Calculated properties

Calculations on AlB2-type yttrium diboride (#191) with vdW-DF2 yield a unit-cell volume (Z = 1) of 37.52 Å³ and a volume per atom of 12.51 Å³.
Calculations on rhombohedral Ta₂V₃Ni (#166) with MACE-MPA-0 (machine-learned potential) yield a unit-cell volume (hexagonal axes, Z = 3) of 265.0 Å³.
With MACE-MPA-0+D3(BJ) (machine-learned potential), we obtain for ferroelectric lithium niobate a unit-cell volume (hexagonal axes, 30 atoms) of 324.4 Å³.
With GGA-PBEsol, we obtain for tetragonal BeHgGeTe₄ (#82) a unit-cell volume (14 atoms) of 409.9 Å³.
With r2SCAN+D3, we obtain for hexagonal Sc₅Ga₃ (#193) a unit-cell volume (Z = 2) of 329.4 Å³.
Calculations on trigonal HfPt₂O₆ (#162) with GGA-PBEsol yield a unit-cell volume (9 atoms) of 101.1 Å³.
Calculations on monoclinic Li₄SrBi₂ (#12) with GGA-PBEsol yield a unit-cell volume of 336.0 Å³ and a number of formula units Z of 2.
Calculations on Ga2AlAsSb2 (Imm2) with GGA-PBEsol yield a unit-cell volume (Z = 2) of 319.0 Å³.
Calculations on tetragonal NbAu₃ (#139) with r2SCAN+rVV10 yield a unit-cell volume of 137.4 Å³ and a number of atoms in the cell of 8.
With LDA, we obtain for tetragonal Pd₅PbP (#123) a unit-cell volume of 107.9 Å³ and a number of formula units Z of 1.
With r²SCAN, we obtain for monoclinic InF₂ (#15) a unit-cell volume (Z = 8) of 395.8 Å³.
Calculations on monoclinic CoNi₃Al₈ (#12) with LDA yield a unit-cell volume (24 atoms) of 347.5 Å³.
With GGA-PBE, we obtain for beta-Zr₂N₂S (remark: doubtful) a unit-cell volume (10 atoms) of 145.8 Å³.
With PET-OMat-S (machine-learned potential), we obtain for NbCu8 (I4/mmm) a unit-cell volume of 229.2 Å³, a number of formula units Z of 2 and a volume per atom of 12.73 Å³.
With optB88-vdW, we obtain for trigonal LuYO₃ (#156) a unit-cell volume (Z = 1) of 66.72 Å³.
Calculations on MnCo2CuN (P4/mmm) with r²SCAN yield a unit-cell volume (Z = 1) of 54.02 Å³.